When PrCrO₄ (praseodymium chromate(V)) in #141 is calculated with r²SCAN+U, the electron DOS effective mass is 10 m₀, the effective DOS Nc (T = 300 K) is 8e+20 per cm³, the CB1–CB2 separation within the CBM spin channel is 0.80 eV, the effective mass of a hole (m*h) is 5.0 m₀, the mdh* is 4.4 m₀ and the valence band effective density of states Nv at 300 K is 2.3e+20 per cm³.
We ran r2SCAN meta-GGA on Rb2Cd3(SO4)3(OH)2·2H2O in Cmc21 and found that its electron DOS effective mass is 0.57 m₀, its effective DOS Nc (T = 300 K) is 1.1e+19 per cm³, its energy offset of the second conduction band from the first is 1.45 eV, its effective mass of a hole (m*h) is 6.2 m₀, its mdh* is 6.9 m₀ and its valence band effective density of states Nv at 300 K is 4.5e+20 per cm³.
We ran r2SCAN meta-GGA on Gd₄VO₄Se₄ in #12 and found that its electron DOS effective mass is 8.9 m₀, its effective DOS Nc (T = 300 K) is 6.6e+20 per cm³, its CB1–CB2 separation within the CBM spin channel is 0.01 eV, its spin splitting between the conduction band edges is 0.55 eV, its effective mass of a hole (m*h) is 2.6 m₀ and its mdh* is 5.2 m₀.
When rubidium potassium molybdenum oxide (RbK₂MoO₄) in #42 is calculated with r²SCAN+U, the electron DOS effective mass is 3.9 m₀, the effective DOS Nc (T = 300 K) is 1.9e+20 per cm³, the CB1–CB2 separation within the CBM spin channel is 0.08 eV, the effective mass of a hole (m*h) is 13 m₀, the mdh* is 14 m₀ and the valence band effective density of states Nv at 300 K is 1.3e+21 per cm³.
When Sr4ScRh2O9 in P321 is calculated with r2SCAN meta-GGA, the electron DOS effective mass is 18 m₀, the effective DOS Nc (T = 300 K) is 2e+21 per cm³, the CB1–CB2 separation within the CBM spin channel is 0.00 eV, the mdh* is 15 m₀, the valence band effective density of states Nv at 300 K is 1.4e+21 per cm³ and the valence-band separation Ev1 − Ev2 within the VBM spin channel is 0.00 eV.
We ran r²SCAN+rVV10 on NaBaTbCl6 in P-31c and found that its electron DOS effective mass is 5.5 m₀, its effective DOS Nc (T = 300 K) is 3.2e+20 per cm³, its energy offset of the second conduction band from the first is 0.00 eV, its effective mass of a hole (m*h) is 7.2 m₀, its mdh* is 14 m₀ and its valence band effective density of states Nv at 300 K is 1.2e+21 per cm³.
When Cu₄OF₆ in #1 is calculated with r2SCAN meta-GGA, the electron DOS effective mass is 8.4 m₀, the effective DOS Nc (T = 300 K) is 6.1e+20 per cm³, the CB1–CB2 separation within the CBM spin channel is 0.13 eV, the spin splitting between the conduction band edges is 0.13 eV, the effective mass of a hole (m*h) is 17 m₀ and the mdh* is 11 m₀.
We ran r²SCAN+U on chromium rhodium tungsten oxide (Cr₂RhWO₈) in #65 and found that its electron DOS effective mass is 5.4 m₀, its effective DOS Nc (T = 300 K) is 3.2e+20 per cm³, its CB1–CB2 separation within the CBM spin channel is 0.52 eV, its effective mass of a hole (m*h) is 2.4 m₀, its mdh* is 2.4 m₀ and its valence band effective density of states Nv at 300 K is 9.5e+19 per cm³.
We ran r²SCAN+rVV10 on Rb2CdPH in P21/m and found that its electron DOS effective mass is 0.63 m₀, its effective DOS Nc (T = 300 K) is 1.2e+19 per cm³, its energy offset of the second conduction band from the first is 0.38 eV, its effective mass of a hole (m*h) is 2.4 m₀, its mdh* is 6.6 m₀ and its valence band effective density of states Nv at 300 K is 4.3e+20 per cm³.
When K₃TaPo₃Se in #160 is calculated with r²SCAN+rVV10, the electron DOS effective mass is 2.1 m₀, the effective DOS Nc (T = 300 K) is 7.4e+19 per cm³, the energy offset of the second conduction band from the first is 0.00 eV, the effective mass of a hole (m*h) is 0.58 m₀, the mdh* is 0.64 m₀ and the valence band effective density of states Nv at 300 K is 1.3e+19 per cm³.
We ran r2SCAN meta-GGA on CsCdPO₄ (cesium cadmium phosphate) in #4 and found that its electron DOS effective mass is 0.50 m₀, its effective DOS Nc (T = 300 K) is 8.9e+18 per cm³, its energy offset of the second conduction band from the first is 1.25 eV, its effective mass of a hole (m*h) is 5.5 m₀, its mdh* is 6.7 m₀ and its valence band effective density of states Nv at 300 K is 4.4e+20 per cm³.
When NaTi₂(P₂O₇)₂ in #1 is calculated with r²SCAN+U, the electron DOS effective mass is 10 m₀, the effective DOS Nc (T = 300 K) is 8.5e+20 per cm³, the CB1–CB2 separation within the CBM spin channel is 0.01 eV, the spin splitting between the conduction band edges is 0.00 eV, the effective mass of a hole (m*h) is 23 m₀ and the mdh* is 8.7 m₀.
We ran r2SCAN meta-GGA on Mg₃V₂O₈ (magnesium orthovanadate) in #64 and found that its electron DOS effective mass is 11 m₀, its effective DOS Nc (T = 300 K) is 8.5e+20 per cm³, its energy offset of the second conduction band from the first is 0.00 eV, its effective mass of a hole (m*h) is 4.3 m₀, its mdh* is 4.2 m₀ and its valence band effective density of states Nv at 300 K is 2.2e+20 per cm³.
When yttrium manganese tungsten oxide (YMnW₂O₈) in #2 is calculated with r²SCAN+U, the electron DOS effective mass is 6.3 m₀, the effective DOS Nc (T = 300 K) is 4e+20 per cm³, the CB1–CB2 separation within the CBM spin channel is 0.03 eV, the effective mass of a hole (m*h) is 9.3 m₀, the mdh* is 6.1 m₀ and the valence band effective density of states Nv at 300 K is 3.8e+20 per cm³.
We ran r2SCAN meta-GGA on BaPuO₂N in #123 and found that its electron DOS effective mass is 9.3 m₀, its effective DOS Nc (T = 300 K) is 7.2e+20 per cm³, its CB1–CB2 separation within the CBM spin channel is 0.19 eV, its spin splitting between the conduction band edges is 0.12 eV, its effective mass of a hole (m*h) is 2.4 m₀ and its mdh* is 1.9 m₀.
When C₆H₇O₃F in #1 is calculated with r²SCAN+rVV10, the electron DOS effective mass is 3.2 m₀, the effective DOS Nc (T = 300 K) is 1.5e+20 per cm³, the energy offset of the second conduction band from the first is 0.98 eV, the effective mass of a hole (m*h) is 10 m₀, the mdh* is 12 m₀ and the valence band effective density of states Nv at 300 K is 1.1e+21 per cm³.
When YAgS2 in R-3m is calculated with r²SCAN+rVV10, the electron DOS effective mass is 2.2 m₀, the effective DOS Nc (T = 300 K) is 8.1e+19 per cm³, the energy offset of the second conduction band from the first is 1.12 eV, the effective mass of a hole (m*h) is 0.68 m₀, the mdh* is 1.1 m₀ and the valence band effective density of states Nv at 300 K is 2.8e+19 per cm³.
We ran r2SCAN meta-GGA on Li₃ClF₂ in #71 and found that its electron DOS effective mass is 0.69 m₀, its effective DOS Nc (T = 300 K) is 1.4e+19 per cm³, its energy offset of the second conduction band from the first is 2.02 eV, its effective mass of a hole (m*h) is 1.2 m₀, its mdh* is 6.7 m₀ and its valence band effective density of states Nv at 300 K is 4.3e+20 per cm³.
We ran r2SCAN meta-GGA on NaCa4F10 in C2/m and found that its electron DOS effective mass is 13 m₀, its effective DOS Nc (T = 300 K) is 1.1e+21 per cm³, its effective mass of a hole (m*h) is 2.6 m₀, its mdh* is 2.8 m₀, its valence band effective density of states Nv at 300 K is 1.2e+20 per cm³ and its valence-band separation Ev1 − Ev2 within the VBM spin channel is 0.05 eV.
We ran r2SCAN meta-GGA on La₃Ta₂N₅Se₂ in #139 and found that its electron DOS effective mass is 0.60 m₀, its effective DOS Nc (T = 300 K) is 1.2e+19 per cm³, its energy offset of the second conduction band from the first is 0.19 eV, its effective mass of a hole (m*h) is 0.43 m₀, its mdh* is 1.0 m₀ and its valence band effective density of states Nv at 300 K is 2.6e+19 per cm³.
We ran r²SCAN+rVV10 on C₁₀H₁₄GeN₆O₄ in #15 and found that its electron DOS effective mass is 5.7 m₀, its effective DOS Nc (T = 300 K) is 3.4e+20 per cm³, its energy offset of the second conduction band from the first is 0.07 eV, its effective mass of a hole (m*h) is 7.2 m₀, its mdh* is 9.5 m₀ and its valence band effective density of states Nv at 300 K is 7.3e+20 per cm³.
When sodium thallium aluminum fluoride (NaTl₂AlF₆) in #166 is calculated with r2SCAN meta-GGA, the electron DOS effective mass is 2.6 m₀, the effective DOS Nc (T = 300 K) is 1.1e+20 per cm³, the energy offset of the second conduction band from the first is 0.34 eV, the effective mass of a hole (m*h) is 2.1 m₀, the mdh* is 7.7 m₀ and the valence band effective density of states Nv at 300 K is 5.4e+20 per cm³.
We ran r2SCAN meta-GGA on cesium rhodium uranium oxide (Cs₂RhU₃O₁₂) in #166 and found that its electron DOS effective mass is 8.3 m₀, its effective DOS Nc (T = 300 K) is 6e+20 per cm³, its CB1–CB2 separation within the CBM spin channel is 1.04 eV, its effective mass of a hole (m*h) is 3.7 m₀, its mdh* is 4.9 m₀ and its valence band effective density of states Nv at 300 K is 2.7e+20 per cm³.
We ran r²SCAN+U+rVV10 on Tl₂MnTeO₆ in #163 and found that its electron DOS effective mass is 2.1 m₀, its effective DOS Nc (T = 300 K) is 7.5e+19 per cm³, its CB1–CB2 separation within the CBM spin channel is 0.03 eV, its effective mass of a hole (m*h) is 0.45 m₀, its mdh* is 0.43 m₀ and its valence band effective density of states Nv at 300 K is 7.1e+18 per cm³.